According to GFN1-xTB (tight binding), Al4As3P (P-43m) has a conventional cell volume of 172.3 Å³, a number of formula units Z of 1 and a volume per atom of 21.53 Å³.

According to PET-OMat-S (machine-learned potential), Nb$_{15}$Ti (Pm-3m) has a unit cell volume (Z = 1) of 291.6 Å³.